Computed values

Task: estimate the r²SCAN+U result for CuMn(SeO$_{4}$)$_{2}$ (C2/m, #12).
Answer: hull distance 142 meV atom⁻¹ and theoretical density 4.35 g cm⁻³

Task: estimate the r²SCAN+rVV10 result for CsCuS6 (P-1).
Answer: hull distance 6 meV atom⁻¹, E$_{coh}$ 3.34 eV per atom and theoretical density 3.26 g cm⁻³

Task: estimate the r²SCAN+rVV10 result for C$_{12}$H$_{8}$O$_{2}$N$_{4}$ (C2/m, #12).
Answer: hull distance 347 meV atom⁻¹, E$_{coh}$ 5.24 eV per atom and theoretical density 1.65 g cm⁻³

Q: What does r²SCAN+U give for MgNiVO(PO$_{4}$)$_{2}$ (Pnma, #62)?
A: The hull distance is 31 meV atom⁻¹ and the theoretical density is 3.56 g cm⁻³.

Q: What does r²SCAN+rVV10 give for C$_{11}$H$_{19}$NO (P2$_{1}$, #4)?
A: The hull distance is 124 meV atom⁻¹, the E$_{coh}$ is 4.44 eV per atom and the theoretical density is 1.24 g cm⁻³.

Q: What does r²SCAN+rVV10 give for TlPaOBr4 (C2/m)?
A: The hull distance is 0.0 meV atom⁻¹, the E$_{coh}$ is 4.49 eV per atom, the theoretical density is 6.05 g cm⁻³ and the formation energy per atom including spin-orbit coupling is -1.903 eV per atom.

Task: estimate the r²SCAN+rVV10 result for C$_{7}$H$_{6}$Cl$_{2}$O$_{3}$S (P$\bar{1}$, #2).
Answer: hull distance 278 meV atom⁻¹, E$_{coh}$ 4.67 eV per atom and theoretical density 1.77 g cm⁻³

Q: What does r2SCAN give for PdCrO4 (Cmmm)?
A: The hull distance is 37 meV atom⁻¹, the E$_{coh}$ is 4.45 eV per atom and the theoretical density is 6.18 g cm⁻³.

Q: What does r²SCAN+rVV10 give for FrK4H5 (C2/m)?
A: The hull distance is 20 meV atom⁻¹, the theoretical density is 2.62 g cm⁻³ and the formation energy per atom including spin-orbit coupling is -0.274 eV per atom.

Q: What does r²SCAN+rVV10 give for CsAg2AuTe2 (C2/m)?
A: The hull distance is 34 meV atom⁻¹, the E$_{coh}$ is 3.08 eV per atom, the theoretical density is 7.47 g cm⁻³ and the formation energy per atom including spin-orbit coupling is -0.417 eV per atom.

Q: What does r²SCAN+U give for MgCoGeO4 (Imma)?
A: The hull distance is 38 meV atom⁻¹ and the theoretical density is 4.98 g cm⁻³.

Task: estimate the r2SCAN result for Cs$_{2}$PdNp$_{3}$O$_{12}$ (R$\bar{3}$m, #166).
Answer: hull distance 0.0 meV atom⁻¹, E$_{coh}$ 5.41 eV per atom, theoretical density 6.76 g cm⁻³ and formation energy per atom including spin-orbit coupling -2.537 eV per atom